First-principles data

* CdS (P6_3mc, hexagonal), Cd vacancy, Wyck. 2b, frac. coords. 1/3 2/3 0.83: r²SCAN+rVV10 with HSE06 band edges (remark: further charges may be stable) emission bandwidth at 300 K for electron capture by a center of charge -1 0.38 eV
* BiAgSbS4 (Imma, orthorhombic): r²SCAN+rVV10 (remark: has imaginary modes; without LO-TO splitting) highest-frequency Γ mode without LO–TO splitting 299 cm-1
* Pt2Pd4La2P (I4/mmm, tetragonal): r2SCAN wavelength of the reflectance dip 530 nm, dip reflectance 40 %
* In2Cu2Ba3O5Se2(105) (I4/mmm, tetragonal): r2SCAN WF 3.18 eV
* Ga6NiMg (R-3m, rhombohedral): r2SCAN average net Bader charge per Mg atom 1.59 e, average net Bader charge per Ni atom -0.70 e, average net Bader charge per Ga atom -0.15 e
* cubic CdSe(110)/cubic NbRuSb(110) heterostructure: r²SCAN+rVV10 with HSE06 band edges VBM of the film relative to the substrate -1.38 eV, CBM of the film relative to the substrate -0.99 eV
* HgGeSe (P3m1), electrons: HSE06 + spin-orbit coupling maximum S²σ/τ at 600 K for abs(S) ≥ 100 μV/K 28 ×10¹⁰ W/(m K² s), maximum S²σ/τ at 900 K for abs(S) ≥ 100 μV/K 57 ×10¹⁰ W/(m K² s)
* FeC6Ge2N6 (P-3, trigonal): HSE06+BSE (remark: doubtful: the cell's symmetry or starting geometry may have kept it from a lower structure) first bright exciton energy E_X 4.279 eV, refractive index n at 589 nm with electron-hole interaction 2.089